r2SCAN run on intermetallic Y4AgZnAl2 [R-3m] finished: bulk elastic modulus = 68 GPa